DFT results

At the r2SCAN+rVV10 level, rubidium tetrachlorocuprate(II) (Rb2CuCl4) (space group Cmce) shows a mean electron effective mass of 2.50 m_e.
At the r²SCAN level, LaZnPO (space group P4/nmm) (600 K) shows a median speed (heat carriers along the worst direction) of 2.0 km/s and a median lifetime (heat carriers along the worst direction) of 19 ps.